Computed values

rhombohedral Rb4ZnBi2 (#166) by r²SCAN+rVV10 => volume of the conventional unit cell (hexagonal axes, Z = 3) 1017 Å³